compound, space group, case, theory, remark, total energy with respect to the P2/m-ordered phase [meV/atom]
PbSn2HgTe4, Imma, "Imma site ordering, fraction of unlike pairs = 62%", HSE06, doubtful: it includes the strain energy of another functional's geometry, 1.372